r2SCAN run on KAs4O6(N3) (space group P6/mmm), (0001) surface, ending in half a plane of K over 3 O, from the bulk band edges finished: surface electron affinity = 1.58 eV
LDA run on In2GaP2As (space group Cm), (010) surface, 10.2 Å film finished: surface electron affinity = 4.15 eV
r2SCAN run on Sr2Ga2S5 (strontium gallium sulfide) (space group Pbca, #61), (0 0 1)-oriented surface, outermost layer half a plane of Sr, subsurface half a plane of Sr and S, from the bulk band edges finished: surface electron affinity = 1.83 eV
HSE06 run on RhSbO4 (space group I41md), (100) surface, ending in O over RhSbO2, from the bulk band edges finished: surface electron affinity = 5.58 eV
r2SCAN+rVV10 run on AgAlSeTe(1 1 -1) (space group Cc, #9), outermost layer Ag, subsurface Se, from the bulk band edges finished: surface electron affinity = 3.80 eV
HSE06 run on Cs2Mn(SO4)2·6H2O (space group P21/c), (010) surface, ending in O over OH, from the bulk band edges finished: surface electron affinity = 1.03 eV
HSE06 run on zinc polonide(1 1 0) (space group F-43m, #216), 6.7 Å film finished: surface electron affinity = 3.52 eV
r2SCAN run on cubic zirconium oxysulfide(1 1 1), outermost layer 3 S, subsurface 3 Zr, from the bulk band edges finished: surface electron affinity = 4.30 eV